crystal  space group  system  functional  cubic-to-harmonic force ratio in percent at classical thermal displacements  percentage share of four-phonon interactions in the scattering of heat-conducting phonons  percentage contribution of tunneling to thermal conductivity
CdZn2S3  Cc  at 600 K  r²SCAN  29  28  4
3C-SiC  F-43m  600 K  r²SCAN  14  4  1
o-ErMnO3  -  600 K  r2SCAN+U  21  14  23
Ba3SbBO3  P63/mmc  300 K  r2SCAN+rVV10  16  9  6
Nb2O3  C2/c  600 K  r²SCAN  18  3  3
AlPSe3S  P1  300 K  r2SCAN+rVV10  16  10  1
BPS4  I222  at 300 K  r2SCAN+rVV10  15  19  1
AgGa2AsSe2  I-4m2  300 K  r2SCAN+rVV10  20  26  6
Ba2CaCu2HgO6 (Hg1212)  -  300 K  r²SCAN  22  10  9
Ba2PrSbO6  R-3  300 K  r²SCAN  15  28  28
forsterite (Mg2SiO4)  Pnma  at 300 K  r²SCAN  13  4  5
rhombohedral alite (Ca3SiO5)  -  600 K  r²SCAN  22  20  47
stannite-type Cu2HgSiTe4  -  300 K  r2SCAN+rVV10  22  22  3
MoPt2-type VPt2  -  600 K  r²SCAN  22  15  2
CrSb2S6  C2/m  at 600 K  r2SCAN+rVV10  24  10  5
LiCa2SiN3  P21/c  300 K  r²SCAN  14  10  18